DFT results

La₃AlO₆ (Cmc2₁, orthorhombic) by r2SCAN meta-GGA -> rigidity modulus 49 GPa, elastic modulus 130 GPa
TbNiAl₂ (Cmcm, orthorhombic) by r2SCAN meta-GGA -> rigidity modulus 61.8 GPa, elastic modulus 153 GPa, Poisson ratio (ν) 0.24, mass density 6.34 g/cm^3, bulk modulus under hydrostatic loading 95.7 GPa, universal anisotropic index 0.47
As₂P (Cm, monoclinic) by r2SCAN+rVV10 -> rigidity modulus 21.2 GPa, elastic modulus 51.6 GPa, Poisson ratio (ν) 0.22, mass density 4.36 g/cm^3, bulk modulus under hydrostatic loading 24.2 GPa, universal anisotropic index 3.2
SrCoNiGe₂ (I-4m2, tetragonal) by r2SCAN meta-GGA -> rigidity modulus 50.1 GPa, elastic modulus 122 GPa, Poisson ratio (ν) 0.21, mass density 6.51 g/cm^3, bulk modulus under hydrostatic loading 68.2 GPa, universal anisotropic index 0.79
CaRuIr2Ga4 (R-3m) by r2SCAN meta-GGA -> rigidity modulus 59.9 GPa, elastic modulus 153 GPa, Poisson ratio (ν) 0.27, mass density 9.98 g/cm^3, bulk modulus under hydrostatic loading 102 GPa, universal anisotropic index 1.4
FeCo₇ (P4/mmm, tetragonal) by r2SCAN meta-GGA -> rigidity modulus 81.5 GPa, elastic modulus 216 GPa, Poisson ratio (ν) 0.32, mass density 8.88 g/cm^3, bulk modulus under hydrostatic loading 205 GPa, universal anisotropic index 2.8
MnRu₅Si₄ (P4/mmm, tetragonal) by r2SCAN meta-GGA -> rigidity modulus 110 GPa, elastic modulus 288 GPa, Poisson ratio (ν) 0.31, mass density 8.87 g/cm^3, bulk modulus under hydrostatic loading 250 GPa, universal anisotropic index 0.54
ScNbRu₂ (Fm-3m, cubic) by r2SCAN meta-GGA -> rigidity modulus 100 GPa, elastic modulus 257 GPa
Mn₄GeS₈ (R-3m, rhombohedral) by r2SCAN meta-GGA -> rigidity modulus 34.6 GPa, elastic modulus 83.2 GPa, Poisson ratio (ν) 0.20, mass density 3.67 g/cm^3, bulk modulus under hydrostatic loading 44.5 GPa, universal anisotropic index 0.36
BaGa₂Ge₂O₈ (C2/c, monoclinic) by r2SCAN meta-GGA -> rigidity modulus 26.6 GPa, elastic modulus 71.3 GPa, Poisson ratio (ν) 0.34, mass density 4.44 g/cm^3, bulk modulus under hydrostatic loading 73.2 GPa, universal anisotropic index 0.88
Ca₂Pt₆B (Fm-3m, cubic) by r2SCAN meta-GGA -> rigidity modulus 50.9 GPa, elastic modulus 139 GPa, Poisson ratio (ν) 0.36, mass density 14.6 g/cm^3, bulk modulus under hydrostatic loading 170 GPa, universal anisotropic index 0.04
Co₃NiN (Pm-3m, cubic) by r2SCAN meta-GGA -> rigidity modulus 107 GPa, elastic modulus 274 GPa, Poisson ratio (ν) 0.28, mass density 8.17 g/cm^3, bulk modulus under hydrostatic loading 213 GPa, universal anisotropic index 0.54
Mn3Si2Te6 (P-31c) by r2SCAN+rVV10 -> rigidity modulus 24.7 GPa, elastic modulus 61.3 GPa, Poisson ratio (ν) 0.24, mass density 5.44 g/cm^3, bulk modulus under hydrostatic loading 38.1 GPa, universal anisotropic index 0.36
C₈H₆N₂O₂ (P-1, triclinic) by r2SCAN+rVV10 -> rigidity modulus 6.4 GPa, elastic modulus 17.0 GPa, Poisson ratio (ν) 0.32, mass density 1.56 g/cm^3, bulk modulus under hydrostatic loading 13.5 GPa, universal anisotropic index 7.7
Tb₂Cd₇ (P-3m1, trigonal) by r2SCAN meta-GGA -> rigidity modulus 19 GPa, elastic modulus 51 GPa
Ge2S3 (Pnma) by r2SCAN+rVV10 -> rigidity modulus 18.4 GPa, elastic modulus 45.7 GPa, Poisson ratio (ν) 0.24, mass density 3.87 g/cm^3, bulk modulus under hydrostatic loading 24.6 GPa, universal anisotropic index 2.3 [experimental value: Ge2S3 (amorphous): shear modulus = 10.46 GPa (glass, listed for glass transition range), Poisson's ratio = 0.244 (glass)]
RhIrAs (F-43m) by r2SCAN meta-GGA -> rigidity modulus 87 GPa, elastic modulus 232 GPa
VF4 (P21/c) by r2SCAN+U+rVV10 -> rigidity modulus 24.1 GPa, elastic modulus 56.6 GPa, Poisson ratio (ν) 0.18, mass density 3.49 g/cm^3, bulk modulus under hydrostatic loading 25.9 GPa, universal anisotropic index 3.2 [experimental value: density = 3.15 g/cm³ (293 K, pyknometry)]
C₁₃H₈Cu₂N₃O₄ (Cc, monoclinic) by r2SCAN+rVV10 -> rigidity modulus 12.1 GPa, elastic modulus 32.6 GPa, Poisson ratio (ν) 0.35, mass density 2.07 g/cm^3, bulk modulus under hydrostatic loading 27.2 GPa, universal anisotropic index 8.5
Ti₄AlCO₂ (P6₃/mmc, hexagonal) by r2SCAN meta-GGA -> rigidity modulus 123 GPa, elastic modulus 305 GPa, Poisson ratio (ν) 0.24, mass density 4.75 g/cm^3, bulk modulus under hydrostatic loading 193 GPa, universal anisotropic index 0.03
Sc4GeN3 (P63/mmc) by r2SCAN meta-GGA -> rigidity modulus 120 GPa, elastic modulus 289 GPa
Zr₂Pd₂CuAuIn₂ (P-4m2, tetragonal) by r2SCAN meta-GGA -> rigidity modulus 36.0 GPa, elastic modulus 99.7 GPa, Poisson ratio (ν) 0.38, mass density 10.3 g/cm^3, bulk modulus under hydrostatic loading 142 GPa, universal anisotropic index 4.1
Mo₃Si₄ (I4/mmm, tetragonal) by GGA-PBEsol -> rigidity modulus 172 GPa, elastic modulus 412 GPa
Y₄SbAsSe₂ (P2/m, monoclinic) by r2SCAN+rVV10 -> rigidity modulus 49.0 GPa, elastic modulus 122 GPa, Poisson ratio (ν) 0.24, mass density 5.81 g/cm^3, bulk modulus under hydrostatic loading 78.2 GPa, universal anisotropic index 1.0
Mg₂Zn₃Al (R-3m, rhombohedral) by r2SCAN meta-GGA -> rigidity modulus 28 GPa, elastic modulus 74 GPa
Ca₂NiTe₄O₁₀Cl₂ (P-1, triclinic) by r2SCAN+U -> rigidity modulus 24.3 GPa, elastic modulus 62.7 GPa, Poisson ratio (ν) 0.29, mass density 4.63 g/cm^3, bulk modulus under hydrostatic loading 47.4 GPa, universal anisotropic index 1.2
C16H16BLiO20 (I-4) by r2SCAN+rVV10 -> rigidity modulus 7.1 GPa, elastic modulus 17.8 GPa, Poisson ratio (ν) 0.25, mass density 1.70 g/cm^3, bulk modulus under hydrostatic loading 11.8 GPa, universal anisotropic index 0.66
ZrPd3 (Pm-3m) by r2SCAN meta-GGA -> rigidity modulus 81.8 GPa, elastic modulus 214 GPa, Poisson ratio (ν) 0.31, mass density 10.7 g/cm^3, bulk modulus under hydrostatic loading 187 GPa, universal anisotropic index 0.28
Hf₄BN₃ (Pm-3m, cubic) by r2SCAN meta-GGA -> rigidity modulus 179 GPa, elastic modulus 433 GPa
DyPt2Si (Pnma) by r2SCAN meta-GGA -> rigidity modulus 57.1 GPa, elastic modulus 153 GPa, Poisson ratio (ν) 0.34, mass density 13.9 g/cm^3, bulk modulus under hydrostatic loading 155 GPa, universal anisotropic index 0.74
Nb₂Se (P4/nmm, tetragonal) by r2SCAN meta-GGA -> rigidity modulus 38 GPa, elastic modulus 94 GPa
ZnZrNb₂O₈ (P2, monoclinic) by r2SCAN meta-GGA -> rigidity modulus 55.4 GPa, elastic modulus 149 GPa, Poisson ratio (ν) 0.35, mass density 5.59 g/cm^3, bulk modulus under hydrostatic loading 161 GPa, universal anisotropic index 1.1